{"compound": "tarapacaite (CrK2O4)", "method": "HSEsol", "enthalpy of formation [eV/atom]": -1.91, "experimental value": "formation enthalpy -1403.7 kJ/mol (298 K)"}
{"compound": "magnesite (MgCO3)", "space_group": "R-3c", "method": "optB86b-vdW", "calculated minimum vertical gap between the valence and conduction bands [eV]": 5.65}
{"compound": "AlBFe2O5", "space_group": "Pbam", "method": "r2SCAN+U", "calculated band gap [eV]": 2.19}
{"compound": "AlRhYb", "space_group": "Pnma", "method": "r2SCAN", "average atomic basin volume of ytterbium from Bader analysis [Å3]": 15.8, "average atomic basin volume of rhodium from Bader analysis [Å3]": 29.8, "average atomic basin volume of aluminum from Bader analysis [Å3]": 10.4}
{"compound": "C3In3Nb4Ta2", "space_group": "C2/c", "method": "r2SCAN", "plasma frequency ω_p [eV]": 4.00, "Fermi velocity v_F (rms) [×10⁵ m/s]": 4.82, "λ × ρ_0 [×10⁻¹⁶ Ω m²]": 15.9, "minimum plasma frequency [eV]": 2.90, "max. plasma freq. [eV]": 4.45, "ρ × λ (best axis) [×10⁻¹⁶ Ω m²]": 13.3}
{"compound": "O13Si3SrY4", "space_group": "P1", "method": "r2SCAN", "net magnetic moment μ [μB per atom]": 0.00}
{"compound": "PtSnZn", "space_group": "F-43m", "method": "r2SCAN", "remark": "metallic, and in good metals electrons carry most of the heat", "electronic thermal conductivity from the Wiedemann–Franz law at 300 K [W/m-K]": 89, "B/G": 4.80, "longitudinal sound velocity v_L [km s⁻¹]": 3.82, "shear-wave speed c_s [km s⁻¹]": 1.54, "average sound velocity [km s⁻¹]": 1.74, "Debye temperature θ_D [K]": 193, "lower limit of lattice thermal conductivity [W/m-K]": 0.53}
{"compound": "Ti2NbPb", "space_group": "P4/mmm", "method": "r2SCAN", "net magnetic moment μ [μB per atom]": 0.00}
{"compound": "E-Al18Cr2Mg3", "method": "r2SCAN", "minimum Cr–Al interatomic distance [Å]": 2.55, "Al–Al nearest-neighbor distance [Å]": 2.70, "minimum Mg–Al interatomic distance [Å]": 3.09, "Mg–Mg nearest-neighbor distance [Å]": 3.12}
{"compound": "CaIn7Pd5", "space_group": "Imm2", "method": "r2SCAN", "Ca 3d PDOS at E_F (states/eV/Ca atom)": 0.36, "Pd 4d PDOS at E_F (states/eV/Pd atom)": 0.27, "In 5s PDOS at E_F (states/eV/In atom)": 0.070, "In 5p PDOS at E_F (states/eV/In atom)": 0.39}
{"compound": "La2Ir5Si4", "space_group": "Fmmm", "method": "r2SCAN", "density of states at the Fermi level [per eV per atom]": 0.44}
{"compound": "SrRh2Zn2", "space_group": "Fmmm", "system": "Cd substituting for Zn (5-fold site), 1 in 12", "method": "r2SCAN", "a-axis lattice constant [Å]": 6.014, "lattice constant b [Å]": 6.032, "unit-cell edge length c [Å]": 21.18, "⟨d⟩ from the doped site to its 5 NNs [Å]": 2.705, "per-atom volume change ΔV/V_0 [%]": 1.772}